Calculated properties

Q: What does r²SCAN give for LiCaPaF$_8$ in Pmmm?
A: The cell volume V is 152.1 Å³, the number of formula units Z is 1 and the volume per atom is 13.83 Å³.

Q: What does vdW-DF-cx give for CuI in C2/m?
A: The unit cell volume is 646.6 Å³ and the number of formula units Z is 12.

Task: estimate the r²SCAN result for Ba$_2$MnO$_3$ in P$\bar{3}$m1.
Answer: cell volume V (Z = 1) 103.2 Å³ and volume per atom 17.20 Å³

Q: What does r²SCAN give for ordered GaP$_{0.5}$As$_{0.5}$ in P3m1?
A: The cell volume V is 85.80 Å³ and the number of atoms in the cell is 4.

Q: What does PET-OMAD-S (machine-learned potential) give for Ga$_3$BAsBi$_3$ in Cm?
A: The volume of the unit cell (16 atoms) is 417.9 Å³.

Q: What does DFT-LDA give for sodalite-type Ca$_4$Al$_6$O$_{13}$?
A: The conventional cell volume is 660.0 Å³ and the number of formula units Z is 2.

Task: estimate the r²SCAN result for Y$_2$MnGaC in P4/mmm.
Answer: volume of the conventional unit cell (Z = 1) 95.70 Å³

Task: estimate the r²SCAN result for FeNi5 in Cmmm.
Answer: unit cell volume (Z = 2) 128.8 Å³ and volume per atom 10.73 Å³